Simulation summary

formula, space group, method, result
Cu2HgSSe3Si, Cm, r2SCAN meta-GGA, unit-cell volume (Z = 2) 346.4 Å³
Au3MgTi2, P4/mmm, GGA-PBEsol, unit-cell volume (Z = 1) 100.5 Å³